Simulation summary

Calculations on Ti2AlC MAX phase [P63/mmc] with r2SCAN meta-GGA yield a unit-cell volume of 110.9 Å³ and a number of formula units Z of 2.
With PET-OMat-S (machine-learned potential), we obtain for PbZr4C2Se [P-6m2] a unit-cell volume of 141.8 Å³ and a number of atoms in the cell of 8.
Calculations on SrCu2Se2 [P-3m1] with DFT-LDA yield a unit-cell volume of 98.58 Å³, a number of formula units Z of 1 and a volume per atom of 19.72 Å³.
Calculations on Ga3VO12H12 [P1] with r2SCAN+rVV10 yield a unit-cell volume (28 atoms) of 200.2 Å³ and a volume per atom of 7.150 Å³.